{"formula": "TiNb3", "sg": "Immm", "xc": "DFT-r2SCAN", "energy above competing phases [meV/atom]": 29, "states at Fermi level [per eV per atom]": 1.52}
{"formula": "hexagonal Y2BiSe", "sg": "P6_3/mmc", "xc": "DFT-r2SCAN", "remark": "with spin-orbit coupling", "energy above competing phases [meV/atom]": 32}
{"formula": "Y4Hf6Ga2N5", "sg": "C2/m", "xc": "DFT-PBEsol", "energy above competing phases [meV/atom]": 30}
{"formula": "Cs3TaNb2O6F6", "sg": "Pc", "xc": "DFT-r2SCAN", "energy above competing phases [meV/atom]": 12}
{"formula": "monoclinic MnGeSi2N5", "sg": "P2_1/m", "xc": "DFT-r2SCAN", "energy above competing phases [meV/atom]": 47, "cohesive energy [eV/atom]": 5.29}
{"formula": "monoclinic Li13Ni6Ge5O21F3", "sg": "Cm", "xc": "DFT-r2SCAN", "energy above competing phases [meV/atom]": 17}
{"formula": "rhombohedral HgCd3TeSe3", "sg": "R3m", "xc": "r²SCAN+rVV10", "remark": "with spin-orbit coupling", "energy above competing phases [meV/atom]": 42}